Computed values

formula & space group & theory & DOS(E$_{F}$) [per eV per atom] \\
\hline
orthorhombic Zn$_{4}$La$_{3}$Ge$_{4}$ & Immm & r2SCAN meta-GGA & 0.33 \\